DFT results

| Crystal | Space group | Theory | Remark | Result |
|---|---|---|---|---|
| AgMnSe$_2$ | R3m, No. 160 | r2SCAN | not the ground state | magnetic moment per formula unit 4.0 μB |
| CaCuN | P42/mmc | r2SCAN | - | total magnetic moment per formula unit 0.00 μB |
| Na$_3$B$_3$C$_{20}$ | Pm$\bar{3}$n, No. 223 | r2SCAN | - | total spin moment per formula unit 0.00 μB |
| GaO (gallium monoxide) | Imm2, No. 44 | r2SCAN | - | total magnetization 0.00 μB per formula unit |